HSE06 gives monoclinic SrCaPd₂Ga₄Si₂ (C2, #5) a unit cell volume of 378.5 Å³ and a number of formula units Z of 2.
GFN1-xTB (tight binding) gives Al5P3As2 (Imm2) a conventional cell volume (20 atoms) of 429.4 Å³ and a volume per atom of 21.47 Å³.